Calculated properties

| Crystal | Symmetry | Theory | Result | experimental value |
|---|---|---|---|---|
| Y$_3$Rh$_3$Zn | Cmcm, no. 63 | r²SCAN | energy above hull 25 meV/atom; cohesive energy 5.11 eV/atom; states at Fermi level 0.60 per eV per atom; unenhanced Sommerfeld coefficient 9.94 mJ/(mol K²); density 7.50 g/cm³ | - |
| TiO2(B) (TiO2) | C2/m | PBEsol | lowest optical phonon at the zone centre (negative if imaginary) 121.3 cm⁻¹; mean linear thermal expansion coefficient at 300 K 3.352 10⁻⁶/K; mean Grüneisen parameter at 300 K 0.750; heat capacity at constant pressure at 300 K 55.80 J/(mol K); entropy at 298.15 K 50.85 J/(mol K) | TiO2 (phase not stated): linear thermal expansion coefficient 8.19 10⁻⁶/K (273 to 773 K), standard entropy 50.33 J/(mol K) (298 K); TiO2 (rutile, P42/mnm): Grüneisen parameter 1.657 (298 K, thermal, from Hill average bulk modulus, resonance), heat capacity 55.02 J/(mol K) (298 K) |
| Li$_2$CdGe | Fm-3m, no. 225 | r²SCAN | energy above hull 77 meV/atom; cohesive energy 2.28 eV/atom; states at Fermi level 0.32 per eV per atom; unenhanced Sommerfeld coefficient 2.96 mJ/(mol K²); density 5.08 g/cm³ | - |
| Zr$_3$N$_2$ | P-3m1, no. 164 | r²SCAN | energy above hull 72 meV/atom; cohesive energy 6.87 eV/atom; states at Fermi level 0.50 per eV per atom; unenhanced Sommerfeld coefficient 5.90 mJ/(mol K²); density 6.92 g/cm³ | - |
| DyRhZn | Pnma, no. 62 | r²SCAN | energy above hull 0.0 meV/atom; states at Fermi level 0.44 per eV per atom; unenhanced Sommerfeld coefficient 3.12 mJ/(mol K²); density 9.93 g/cm³ | - |
| Ca$_6$TiO$_8$ | Fm-3m, no. 225 | r²SCAN | isochoric heat capacity (50 K) 24 J/(mol K); isochoric heat capacity (100 K) 108 J/(mol K); isochoric heat capacity (200 K) 243 J/(mol K); isochoric heat capacity (298 K) 303 J/(mol K); isochoric heat capacity (600 K) 354 J/(mol K); isochoric heat capacity (1000 K) 366 J/(mol K) | - |
| dihafnium silicide (Hf2Si) | I4/mcm, no. 140 | r²SCAN, quasi-harmonic to first order, at constant pressure, with the electrons' part, if any | heat capacity at constant pressure at 300 K by r2SCAN 70.2 J/(mol K) | - |
| Ir$_2$RhCu | P4mm, no. 99 | PBEsol+DMFT | electronic heat capacity coefficient γ 7.224 mJ/(mol K²) | - |